Q: What does r²SCAN give for Li2Pt2Zn3Al [P-4m2]?
A: The hyperbolic spectral bandwidth Δ(ħω) is 0.00 eV and the average imaginary part of the interband relative permittivity (800–2500 nm) is 27.

Task: estimate the r²SCAN+rVV10 result for MoSe3 [P21].
Answer: cell volume per atom 24.1 A^3/atom

Task: estimate the r²SCAN result for Zr2Ru5GaB2 [P4/mbm].
Answer: minimum ruthenium–boron bond distance d_min 2.20 Å, minimum ruthenium–gallium bond distance d_min 2.61 Å and minimum zirconium–boron bond distance d_min 2.64 Å

Task: estimate the r²SCAN+U result for Ge2W9O27 [Cm].
Answer: formation energy from the elements -2.05 eV per atom

Task: estimate the r²SCAN result for Ni3V2S8 [Pbam].
Answer: shear modulus 31.9 GPa, Young's modulus 75.9 GPa, ν 0.19, mass per unit volume 3.93 g/cc, bulk modulus B 36.4 GPa and universal anisotropy index A^U 1.5

Task: estimate the r²SCAN result for HfCo2Si2 [I4/mmm].
Answer: formation energy from the elements -0.69 eV per atom

Q: What does r²SCAN give for Zr2Co3Si [P63/mmc]?
A: The C_abs/V of a small sphere in water (400–700 nm) is 12 μm²/μm³ and the C_abs/V of a small sphere in water (700–1350 nm) is 3.5 μm²/μm³.

Task: estimate the r²SCAN+rVV10 result for ordered WSe0.25S0.5Te1.25 [Cm].
Answer: electron effective mass m* 0.48 mₑ

Task: estimate the r²SCAN+rVV10 with HSE06 band edges result for Pb_{Bi} in Bi2Se2S [R3m] (3a position (0, 0, 0.2), optimal growth conditions for forming this defect).
Answer: formation energy (charge 0, Fermi level at VBM) 0.72 eV and formation energy (charge -1, Fermi level at VBM) 0.72 eV

Task: estimate the r²SCAN with HSE06 band edges result for V_{Te} in Sc6TeO12 [R-3] (at the chemical potential limit most favorable to the defect) (remark: further charges may be stable).
Answer: energy of defect formation with the Fermi level at the gap centre 8.09 eV

Task: estimate the r²SCAN+rVV10 result for Li2ZnSiS4 [I-42m].
Answer: net magnetization 0.00 μB per atom

Task: estimate the PET-OMat-S+D3(BJ) (machine-learned potential) result for stannite Cu2HgGeTe4 [I-42m].
Answer: cell volume per atom 28.2 A^3/atom

Task: estimate the r²SCAN result for Pd6AuZn [P4/mmm].
Answer: Bader volume averaged over Pd sites 15.3 Å³, Bader volume averaged over Au sites 17.2 Å³ and Bader volume averaged over Zn sites 11.1 Å³

Task: estimate the r²SCAN+U+rVV10 shifted to the HSE06 gap result for Cs2GaTiCl6 [Immm].
Answer: threshold energy for direct absorption of 10 per micrometer 4.03 eV, α_direct at λ = 589 nm 0.00 per μm and ideal solar cell efficiency for a 0.5 μm thick absorber with direct absorption only 3.5 %

Task: estimate the r²SCAN+rVV10 result for Sr2Ag3AuSb4 [P-4m2].
Answer: C_abs/V of a small sphere in water (400–700 nm) 14 μm²/μm³ and C_abs/V of a small sphere in water (700–1350 nm) 9.4 μm²/μm³

Task: estimate the r²SCAN result for Fe3Ta2Se8 [Pbam].
Answer: net magnetization 0.48 μB per atom